First-principles data

r²SCAN gives Sr3Si2As4 (#15) a ρ of 4.21 g/cc, a formation energy with respect to competing phases of -55 meV atom⁻¹ and a cohesion energy of 3.92 eV/atom. PBE predicts that Al2AsSb (P-4m2) (+1.5% biaxial strain in the (001) plane, other dimensions held) has a harmonic average of the effective mass of holes over crystal directions of 0.184 m_0. LDA gives Si3C2 (#160) a DOS near EF (about ±0.2 eV) of 0.155 states/eV per atom. r²SCAN+D3(BJ) gives the Bi_W defect (site 3 of 4) in W4Se7Te (#6) (25% Bi-doped) a cell parameter a of 6.044 Å, a unit-cell edge length b of 3.351 Å, a length of lattice vector c of 13.85 Å, a mean distance between the dopant and its 6 nearest neighbours of 2.938 Å and a relative change in volume per atom of 10.36 %. r²SCAN gives FeAsSe (#14) a static dielectric constant of 26.9. LDA gives zinc-blende ZnTe (+0.5% biaxial strain parallel to (001)) a CBM effective mass of 0.08 m_0. In experiments on unstrained ZnTe (F-43m), the electron mass is 0.12 m_e (average weighted mass). r²SCAN gives Sc3In (#221) a magnetic moment per atom of 0.47 μ_B/atom. When Sc3In (P63/mmc) is measured, the saturation moment per atom is 0.03 μB. PBE+D3(BJ) gives TiReS2Se2 (#156) (remark: doubtful) a DOS near EF (about ±0.4 eV) of 0.563 states/eV per atom and a spin polarisation near the Fermi level of 12.88 %.